Q: What does r2SCAN+rVV10 give for ScBO2Se (Cmc21)?
A: The conventional cell volume (20 atoms) is 333.0 Å³.

Q: What does HSE06 hybrid DFT give for Ca2YSe3 (C2/m)?
A: The conventional cell volume is 300.0 Å³ and the number of atoms in the cell is 12.

Task: estimate the r2SCAN meta-GGA result for Cs3PdF5 (Pnma).
Answer: conventional cell volume (36 atoms) 895.3 Å³

Task: estimate the DFT (PBEsol) result for SrCaAgN (Cmcm).
Answer: conventional cell volume (16 atoms) 345.7 Å³ and volume per atom 21.61 Å³

Q: What does DFT (PBE) give for Na2CdGeS4 (Pc)?
A: The conventional cell volume is 418.9 Å³, the number of atoms in the cell is 16 and the volume per atom is 26.18 Å³.

Q: What does PET-OMAD-S (machine-learned potential) give for In2Ga2AlAs5 (R3m)?
A: The conventional cell volume (hexagonal axes) is 749.2 Å³ and the number of formula units Z is 3.

Q: What does DFT-LDA give for Ba2CdSe2F2 (P-4m2)?
A: The conventional cell volume is 164.4 Å³ and the number of formula units Z is 1.

Task: estimate the r2SCAN meta-GGA result for LiPtBe2 (Fm-3m).
Answer: conventional cell volume 169.6 Å³ and number of atoms in the cell 16

Q: What does vdW-DF-cx give for KAg2SbS4 (I-42m)?
A: The conventional cell volume is 392.5 Å³ and the number of formula units Z is 2.

Q: What does r2SCAN+rVV10 give for C15H10BrClO3S (P-1)?
A: The conventional cell volume (62 atoms) is 695.6 Å³.

Task: estimate the vdW-DF-C09 result for Sr2STe (P4/mmm).
Answer: conventional cell volume 126.3 Å³ and number of formula units Z 1

Task: estimate the r2SCAN meta-GGA result for WTaSi2C4 (P3m1).
Answer: conventional cell volume (8 atoms) 94.61 Å³ and volume per atom 11.83 Å³

Q: What does r2SCAN meta-GGA give for TiTaAl2 (I4/mmm)?
A: The conventional cell volume (8 atoms) is 129.7 Å³.

Task: estimate the PBEsol+D3(BJ) result for Na3BiS4 (I-43m).
Answer: conventional cell volume (16 atoms) 338.5 Å³

Q: What does DFT (PBEsol) give for Re3Ru (Imm2)?
A: The conventional cell volume (8 atoms) is 113.9 Å³.

Task: estimate the mBEEF result for VRu3 (P63/mmc).
Answer: conventional cell volume (Z = 2) 106.0 Å³

Q: What does r2SCAN meta-GGA give for RbAgZrS3 (Cmcm)?
A: The conventional cell volume (Z = 4) is 581.3 Å³.

Task: estimate the DFT (PBEsol) result for BaSr2Bi2 (P-3m1).
Answer: conventional cell volume (Z = 1) 205.5 Å³

Q: What does HSE06 hybrid DFT give for α-SnSe (Pnma)?
A: The conventional cell volume is 222.8 Å³, the number of atoms in the cell is 8 and the volume per atom is 27.85 Å³.

Q: What does PET-OMat-S (machine-learned potential) give for CdZrNi2In (Cmmm)?
A: The conventional cell volume is 347.3 Å³ and the number of atoms in the cell is 20.

Task: estimate the r2SCAN meta-GGA result for SrBeSi (Pnma).
Answer: conventional cell volume (Z = 4) 272.0 Å³

Q: What does PET-OMat-S (machine-learned potential) give for LaIr3B2 (P6/mmm)?
A: The conventional cell volume (Z = 1) is 84.42 Å³ and the volume per atom is 14.07 Å³.

Q: What does r2SCAN meta-GGA give for ScSbS3 (P21/m)?
A: The conventional cell volume (Z = 2) is 241.4 Å³ and the volume per atom is 24.14 Å³.

Task: estimate the r2SCAN meta-GGA result for Na2TlBiSe4 (R-3m).
Answer: conventional cell volume (hexagonal axes) 627.6 Å³ and number of atoms in the cell 24

Q: What does r2SCAN meta-GGA give for Ti4In2ON (P-3m1)?
A: The conventional cell volume is 114.2 Å³, the number of formula units Z is 1 and the volume per atom is 14.27 Å³.

Q: What does r2SCAN+rVV10 give for LiYTe2 (P3m1)?
A: The conventional cell volume is 124.8 Å³ and the number of formula units Z is 1.

Q: What does r2SCAN meta-GGA give for HfZn2 (P63/mmc)?
A: The conventional cell volume is 99.36 Å³, the number of formula units Z is 2 and the volume per atom is 16.56 Å³.

Task: estimate the HSE12s result for Zr4RhGa (I422).
Answer: conventional cell volume 238.2 Å³ and number of formula units Z 2

Q: What does DFT (PBEsol) give for K2NiO2 (I4/mmm)?
A: The conventional cell volume is 193.5 Å³ and the number of atoms in the cell is 10.

Q: What does r2SCAN meta-GGA give for CaY2Ag2O5 (P3m1)?
A: The conventional cell volume (Z = 1) is 161.0 Å³.

Q: What does Stillinger-Weber (force field) give for Cd5S2SeTe2 (R3m)?
A: The conventional cell volume (hexagonal axes) is 864.7 Å³ and the number of atoms in the cell is 30.

Task: estimate the HISS result for MgScZnSn (F-43m).
Answer: conventional cell volume 327.7 Å³ and number of atoms in the cell 16